Calculated properties

crystal	symmetry	lab value	theory	remark	result
Os2TmK3O9	P-3m1	-	DFT-HSE06	4f moments left out	max abs(m) in Os atomic spheres 0.65 μ_B
CoBaSbO5	C2/c	-	DFT-HSE06	-	max abs(m) in Co atomic spheres 2.93 μ_B; max abs(m) in O atomic spheres 0.19 μ_B
CoCaSrF6	P-31c	-	DFT-HSE06	-	max abs(m) in Co atomic spheres 2.67 μ_B
Mn2PbKBr8	P-3	-	DFT-HSE06	-	max abs(m) in Mn atomic spheres 4.33 μ_B; max abs(m) in Pb atomic spheres 0.11 μ_B
IrNaRb3O6	R-3c	-	DFT-HSE06	-	max abs(m) in Ir atomic spheres 0.46 μ_B; max abs(m) in O atomic spheres 0.34 μ_B
Ac2NiMnO6	C2/m	-	DFT-HSE06	-	max abs(m) in Mn atomic spheres 2.74 μ_B; max abs(m) in Ni atomic spheres 1.66 μ_B
Rb2AgZnF6	I4/mmm	-	DFT-HSE06	-	max abs(m) in Ag atomic spheres 0.61 μ_B
Ho-211 (CuHo2BaO5)	-	-	DFT-HSE06	4f moments left out	max abs(m) in Cu atomic spheres 0.71 μ_B
NiTl2AsF6	P-1	-	DFT-HSE06	-	max abs(m) in Ni atomic spheres 1.75 μ_B; max abs(m) in As atomic spheres 0.21 μ_B
V3SnAg2S6	P-62m	-	DFT-HSE06	-	max abs(m) in V atomic spheres 1.15 μ_B; max abs(m) in Sn atomic spheres 0.12 μ_B
CuClF	Pmmn	-	DFT-HSE06	-	max abs(m) in Cu atomic spheres 0.72 μ_B; max abs(m) in Cl atomic spheres 0.16 μ_B
weberite-type Ag2MgCrF7	Imma	-	DFT-HSE06	-	max abs(m) in Cr atomic spheres 2.43 μ_B
Ir2BaO6	R3	-	DFT-HSE06	-	max abs(m) in Ir atomic spheres 0.77 μ_B; max abs(m) in O atomic spheres 0.20 μ_B
Fe2Si3	P-4c2	-	DFT-HSE06	-	max abs(m) in Fe atomic spheres 1.68 μ_B
Fe2EuBaO5	P4/mmm	-	DFT-HSE06	-	max abs(m) in Eu atomic spheres 6.03 μ_B; max abs(m) in Fe atomic spheres 3.76 μ_B
lanthanum manganite	P4/mbm	LaMnO3 (orthorhombic, Pnma): ordered moment = 3.7 μB (for Mn, 4.2 K)	DFT-HSE06	-	max abs(m) in Mn atomic spheres 3.50 μ_B